DFT results

When a mercury-site vacancy (V_Hg) in defect chalcopyrite Al2HgSe4 is calculated with r2SCAN with HSE06 band edges (remark: further charges may be stable), the (2−/−) charge transition level above the VBM is 1.30 eV and the (2−/−) charge transition level below the CBM is 1.11 eV.
We ran r2SCAN with HSE06 band edges on a magnesium substitutional on indium (Mg_In) in double perovskite TaInSr2O6 and found that its (−/0) charge transition level above the VBM is 0.96 eV and its (−/0) charge transition level below the CBM is 4.89 eV.
We ran DD-RSH-CAM on interstitial Sc in YScO3 (Pnma) and found that its (2+/3+) charge transition level above the VBM is 5.20 eV, its (2+/3+) charge transition level below the CBM is 2.53 eV, its (+/2+) charge transition level above the VBM is 5.86 eV, its (+/2+) charge transition level below the CBM is 1.87 eV, its (0/+) charge transition level above the VBM is 6.20 eV and its (0/+) charge transition level below the CBM is 1.53 eV.
When antisite oxygen on the fluorine sublattice (O_F) in Al7Sr6O16F (I-42d, tetragonal) is calculated with HSE06 (remark: further charges may be stable), the (−/0) charge transition level above the VBM is 3.27 eV and the (−/0) charge transition level below the CBM is 1.99 eV.